BaHf(AsO₄)₂ [C2/m, No. 12], p-type conduction by HSE06 + spin-orbit coupling => maximum power factor per unit relaxation time (PF/τ) at 300 K 15 ×10¹⁰ W/(m K² s), maximum power factor per unit relaxation time (PF/τ) at 600 K 25 ×10¹⁰ W/(m K² s), maximum power factor per unit relaxation time (PF/τ) at 900 K 29 ×10¹⁰ W/(m K² s)